Simulation summary

r²SCAN run on rhombohedral Zr2Ti6Mn6Fe9Be (space group R-3m, no. 166) finished: formation energy = -0.2 eV/atom
r²SCAN run on Sr3ZnIrO6 (space group C2/c), Zn 2p core level, reference: zinc, in space group 194 finished: initial state part of the shift = -2.31 eV
GGA-PBEsol run on orthorhombic titanium tantalum niobium carbide (Ti2TaNbC4) (space group Pmm2, no. 25) finished: lowest optical phonon at the zone centre (negative if imaginary) = 150.7 cm⁻¹, electron-phonon coupling constant λ = 0.522, electrons' mean free path at 300 K = 6.422 nm
r²SCAN+rVV10 run on a-Al0.68Si0.32OxNy (N/(N+O) = 0.31) (remark: a learned potential made the glass) finished: harmonic heat capacity (100 K) = 0.207 J/(g K), harmonic heat capacity (150 K) = 0.374 J/(g K), harmonic heat capacity (200 K) = 0.524 J/(g K), harmonic heat capacity (250 K) = 0.651 J/(g K), harmonic heat capacity (300 K) = 0.754 J/(g K), harmonic heat capacity (400 K) = 0.902 J/(g K)
r²SCAN run on monoclinic SrPb2O2Se (space group P21/m, no. 11), evaluated at temperature T = 600 K finished: lattice thermal conductivity within one 100 nm grain (a) = 0.40 W/(m K), lattice thermal conductivity within one 100 nm grain (b) = 1.1 W/(m K), lattice thermal conductivity within one 100 nm grain (c) = 0.47 W/(m K)
AM05 run on TaWInC (space group P-6m2) finished: formation energy = -0.1 eV/atom
GGA-PBEsol run on rhombohedral Ta-Mo-Pt compound Ta3Mo3Pt2 (space group R32, no. 155) (remark: doubtful) finished: energy of mixing from Mo3Pt and Ta3Pt in the Pm-3n structure = -47.27 meV/atom
r²SCAN run on monoclinic lithium palladium iridium oxide (Li4PdIrO6) (space group C2, no. 5) finished: electron density of states mass = 7.3 m_e, effective density of conduction states at 300 K = 4.9e+20 per cm³, distance to the next conduction band of its spin = 0.68 eV, distance to the conduction bottom of the other spin = 0.67 eV, hole mass = 4.0 m_e, hole density of states mass = 5.4 m_e